DFT results

formula & space group & method & result \\
\hline
Ni4GeSi & P4/mmm & DFT-HSE06 & minimum optical phonon frequency ω_min at the Γ point (imaginary modes negative) 142.7 cm⁻¹ \\
Na3Ti2O2(PO4)2F & Fmm2 & DFT-r2SCAN & electron DOS mass m_de 6.9 m0; N_c at 300 K 4.5e+20 cm^-3; energy separation between the two lowest conduction bands 0.02 eV; m_h* 3.5 m0; valence band DOS mass 5.7 m0; valence band effective density of states N_v at 300 K 3.4e+20 cm^-3 \\